{"compound": "CsLi₂AcF₆", "space_group": "#225", "method": "HSE06 hybrid DFT", "calculated energy band gap [eV]": 7.61}